Calculated properties

CaIrGa4 in Pmma; DFT (r2SCAN); states at Fermi level with spin-orbit coupling: 0.22 per eV per atom
V6AlSn in Pm-3; DFT (r2SCAN); volume: 15.1 Å³ per atom
Ca5FO12V3 in P63/m; DFT (r2SCAN); nearest neighbours (V–O): 1.70 Å; nearest neighbours (Ca–O): 2.33 Å; nearest neighbours (Ca–F): 2.34 Å
YRh2Pt in R-3m; DFT (r2SCAN) (remark: metallic, and in good metals electrons carry most of the heat); bulk over shear modulus: 2.51; longitudinal sound speed: 4.94 km/s; transverse sound speed: 2.52 km/s; mean sound speed: 2.83 km/s; Debye temperature: 324 K; minimum lattice thermal conductivity: 0.83 W/(m K)
AlNi2SbZr2 in I-42d; r2SCAN+SOC (remark: The undoped crystal's own electrons and holes change the coefficient by 10 μV/K or more up to 10¹⁹ per cm³ at 600 K and up to 10²⁰ at 900 K, and the second set's often at heavier doping and lower temperature too. Those values, of which some even have their sign reversed, hang on the gap, and on giving electrons and holes the same relaxation time. HSE06 gives these bands a gap of 0.71 eV); undoped conductivity over relaxation time (600 K): 0.026 ×10¹⁸ per Ω m s; undoped conductivity over relaxation time (900 K): 0.44 ×10¹⁸ per Ω m s
Ga2AsP (100) [zincblende (110)] on RbNdS2 (10-11); r2SCAN+rVV10 with HSE06 band edges (remark: 4f levels left out); valence offset (film less substrate): 1.64 eV; conduction offset (film less substrate): 0.33 eV
MgNi4Sn2Y in R-3m; DFT (r2SCAN); field gradient Vzz (Y): -3.97 ×10²¹ V/m²; field gradient's asymmetry (Y): 0.00; field gradient Vzz (Mg): -0.38 ×10²¹ V/m²; field gradient's asymmetry (Mg): 0.00; quadrupole coupling size (Mg): 1.82 MHz; highest NQR line (Mg): 0.546 MHz
amorphous Sn64Ga36 oxide; r2SCAN+rVV10 (remark: a learned potential made the glass); harmonic heat capacity (100 K): 0.165 J/(g K); harmonic heat capacity (150 K): 0.249 J/(g K); harmonic heat capacity (200 K): 0.315 J/(g K); harmonic heat capacity (250 K): 0.366 J/(g K); harmonic heat capacity (300 K): 0.403 J/(g K); harmonic heat capacity (400 K): 0.451 J/(g K)